Simulation summary

At the r2SCAN+SOC level, electrons in the conduction band of HfBa4O6 (R-3c) shows a S (300 K, doping 1e+18 cm⁻³) of -647 μV K⁻¹, a S (300 K, doping 1e+19 cm⁻³) of -450 μV K⁻¹, a S (300 K, doping 1e+20 cm⁻³) of -256 μV K⁻¹ and a S (300 K, doping 1e+21 cm⁻³) of -90 μV K⁻¹.

According to HSE06+SOC, p-type carriers in Al2Cu2TeSe3 (C2) has a S (300 K, doping 1e+18 cm⁻³) of 466 μV K⁻¹, a S (300 K, doping 1e+19 cm⁻³) of 280 μV K⁻¹, a S (300 K, doping 1e+20 cm⁻³) of 144 μV K⁻¹ and a S (300 K, doping 1e+21 cm⁻³) of 64 μV K⁻¹.

According to r2SCAN+SOC, electrons in the conduction band of Zn2Ba2O2TeSe (P3m1) has a S (300 K, doping 1e+18 cm⁻³) of -354 μV K⁻¹, a S (300 K, doping 1e+19 cm⁻³) of -173 μV K⁻¹ and a S (300 K, doping 1e+20 cm⁻³) of -44 μV K⁻¹.

At the r2SCAN+SOC level, p-type carriers in Ta2MgO6 (P321) shows a S (300 K, doping 1e+18 cm⁻³) of 775 μV K⁻¹, a S (300 K, doping 1e+19 cm⁻³) of 577 μV K⁻¹, a S (300 K, doping 1e+20 cm⁻³) of 382 μV K⁻¹ and a S (300 K, doping 1e+21 cm⁻³) of 199 μV K⁻¹.

At the r2SCAN+SOC level, p-type carriers in 3R-WSe2 (remark: The undoped crystal's own electrons and holes change the coefficient by 10 μV/K or more up to 10¹⁸ per cm³ at 900 K, and the second set's often at heavier doping and lower temperature too. Those values hang on the gap, and on giving electrons and holes the same relaxation time. r2SCAN usually makes a gap too narrow. HSE06 gives these bands a gap of 1.36 eV) shows a S (300 K, doping 1e+18 cm⁻³) of 474 μV K⁻¹, a S (300 K, doping 1e+19 cm⁻³) of 281 μV K⁻¹, a S (300 K, doping 1e+20 cm⁻³) of 129 μV K⁻¹ and a S (300 K, doping 1e+21 cm⁻³) of 37 μV K⁻¹.

At the HSE06+SOC level, electrons in the conduction band of CsSb2F7 (C2/c) shows a S (300 K, doping 1e+18 cm⁻³) of -567 μV K⁻¹, a S (300 K, doping 1e+19 cm⁻³) of -370 μV K⁻¹, a S (300 K, doping 1e+20 cm⁻³) of -182 μV K⁻¹ and a S (300 K, doping 1e+21 cm⁻³) of -38 μV K⁻¹.

According to r2SCAN+SOC, electrons in the conduction band of TaBi3O7 (P-1) has a S (300 K, doping 1e+18 cm⁻³) of -692 μV K⁻¹, a S (300 K, doping 1e+19 cm⁻³) of -494 μV K⁻¹, a S (300 K, doping 1e+20 cm⁻³) of -297 μV K⁻¹ and a S (300 K, doping 1e+21 cm⁻³) of -106 μV K⁻¹.

At the r2SCAN+SOC level, electrons in the conduction band of Ga2BaAs2O7 (R32) shows a S (300 K, doping 1e+18 cm⁻³) of -671 μV K⁻¹, a S (300 K, doping 1e+19 cm⁻³) of -472 μV K⁻¹, a S (300 K, doping 1e+20 cm⁻³) of -275 μV K⁻¹ and a S (300 K, doping 1e+21 cm⁻³) of -88 μV K⁻¹.

According to r2SCAN+SOC, electrons in the conduction band of V2Sr2O7 (C2/m) has a S (300 K, doping 1e+18 cm⁻³) of -741 μV K⁻¹, a S (300 K, doping 1e+19 cm⁻³) of -542 μV K⁻¹, a S (300 K, doping 1e+20 cm⁻³) of -346 μV K⁻¹ and a S (300 K, doping 1e+21 cm⁻³) of -164 μV K⁻¹.

According to HSE06+SOC, electrons in the conduction band of Rh2O3(II)-type Ga2O3 has a S (300 K, doping 1e+18 cm⁻³) of -315 μV K⁻¹, a S (300 K, doping 1e+19 cm⁻³) of -137 μV K⁻¹ and a S (300 K, doping 1e+20 cm⁻³) of -36 μV K⁻¹.

According to r2SCAN+SOC, electrons in Ba2Ti4O9F2 (C2/m) has a S (300 K, doping 1e+18 cm⁻³) of -688 μV K⁻¹, a S (300 K, doping 1e+19 cm⁻³) of -490 μV K⁻¹, a S (300 K, doping 1e+20 cm⁻³) of -291 μV K⁻¹ and a S (300 K, doping 1e+21 cm⁻³) of -92 μV K⁻¹.

At the r2SCAN+SOC level, p-type carriers in Rh2LiSi2 (P4/mbm) (remark: The undoped crystal's own electrons and holes change the coefficient by 10 μV/K or more up to 10²¹ per cm³ at 300 K, up to 10²¹ at 600 K and up to 10²¹ at 900 K, and the second set's often at heavier doping and lower temperature too. Those values hang on the overlap, and on giving electrons and holes the same relaxation time. HSE06 gives these bands no gap) shows a S (300 K, doping 1e+18 cm⁻³) of 4 μV K⁻¹, a S (300 K, doping 1e+19 cm⁻³) of 4 μV K⁻¹, a S (300 K, doping 1e+20 cm⁻³) of 4 μV K⁻¹ and a S (300 K, doping 1e+21 cm⁻³) of 4 μV K⁻¹.